Formula & Symmetry & Functional & E$_{coh}$ (DMC) [eV per atom] \\
\hline
NaSbBr6 & R-3 & diffusion Monte Carlo on cohesion (with LDA's fixed nodes) & 2.30 \\
Mg$_{3}$SiS$_{4}$Br$_{2}$ & P2$_{1}$, No. 4 & diffusion Monte Carlo on cohesion (with LDA's fixed nodes) & 3.83 \\
K2NiF4-type Ba$_{2}$ZrO$_{4}$ & - & diffusion Monte Carlo on cohesion (with LDA's fixed nodes) & 6.33 \\
CdAs$_{2}$O$_{6}$ & P$\bar{3}$1m, No. 162 & diffusion Monte Carlo on cohesion (with LDA's fixed nodes) & 4.07 \\
cubic Cs$_{2}$NaLaBr$_{6}$ & - & diffusion Monte Carlo on cohesion (with LDA's fixed nodes) & 3.73 \\
Mg$_{3}$CrN$_{4}$ & Pmn2$_{1}$, No. 31 & diffusion Monte Carlo on cohesion (with LDA's fixed nodes) & 4.02 \\
Li2SrCaN2 & P-4m2 & diffusion Monte Carlo on cohesion (with LDA's fixed nodes) & 3.37 \\
ClF$_{5}$ & I4, No. 79 & diffusion Monte Carlo on cohesion (with LDA's fixed nodes) & 1.31 \\
delafossite CuAlO$_{2}$ & R$\bar{3}$m, No. 166 & diffusion Monte Carlo on cohesion (with LDA's fixed nodes) & 5.28 \\